Simulation summary

CaPPt (I4_1md) by PBEsol with the coupling to phonons => Sommerfeld constant γ 3.19 mJ/(mol K²)
L21 AlHfRu2 by PBEsol with the coupling to phonons => Sommerfeld constant γ 11.84 mJ/(mol K²)
Os2P2Sr (I4/mmm) by PBEsol with the coupling to phonons => Sommerfeld constant γ 5.97 mJ/(mol K²)
In2Na (Imma) by PBEsol with the coupling to phonons => Sommerfeld constant γ 4.75 mJ/(mol K²)
IrLa3Pt2Sn3 (P-62m) by PBEsol with the coupling to phonons => Sommerfeld constant γ 8.73 mJ/(mol K²)
LiRuAl2 (Fm-3m) by PBEsol with the coupling to phonons => Sommerfeld constant γ 4.95 mJ/(mol K²)
Hf2Ta3Re (R-3m) by PBEsol with the coupling to phonons => Sommerfeld constant γ 28.01 mJ/(mol K²)
ZrHS (P-6m2) by PBEsol with the coupling to phonons => Sommerfeld constant γ 11.47 mJ/(mol K²)